Formula	Space group	Method	Result
ScGe2GaTe5	P3m1, #156	r²SCAN+rVV10	unit cell volume 247.9 Å³; number of formula units Z 1; volume per atom 27.54 Å³
1T-MnSe2	-	r²SCAN+rVV10	unit cell volume (Z = 1) 62.68 Å³
B1 BaSe	-	PBEsol	cell volume 284.0 Å³; number of formula units Z 4
BaBiAs2	C2/m, #12	r2SCAN	unit cell volume (Z = 4) 501.4 Å³; volume per atom 31.34 Å³